Simulation summary

| compound | space group | functional | result |
|---|---|---|---|
| Hf5ZrRh4 | P4/mmm | DFT (r2SCAN) | cell volume 181.2 Å³; number of formula units Z 1 |
| RbAgPuTeSe₂ | P2₁/m | r2SCAN+rVV10 | unit-cell volume 371.3 Å³; number of formula units Z 2; volume per atom 30.94 Å³ |